{"formula": "monoclinic Pb2Cu10O4(SeO3)4Cl7", "sg": "Cm", "xc": "r2SCAN+rVV10", "ΔE_hull [meV per atom]": 24, "cohesive energy [eV atom⁻¹]": 3.80, "mass density [g cm⁻³]": 4.63, "E_form (SOC) [eV atom⁻¹]": -0.885}
{"formula": "cubic Rb2TiAt6", "sg": "Fm-3m", "xc": "r2SCAN+rVV10", "ΔE_hull [meV per atom]": 0.0, "mass density [g cm⁻³]": 6.32, "E_form (SOC) [eV atom⁻¹]": -0.921}
{"formula": "rhombohedral CsMn(NO2)3", "sg": "R3", "xc": "r2SCAN+U", "ΔE_hull [meV per atom]": 201, "mass density [g cm⁻³]": 3.53}
{"formula": "monoclinic SrSnSe3", "sg": "P2_1/c", "xc": "r2SCAN+rVV10", "ΔE_hull [meV per atom]": 85, "cohesive energy [eV atom⁻¹]": 3.84, "mass density [g cm⁻³]": 5.22, "E_form (SOC) [eV atom⁻¹]": -1.133}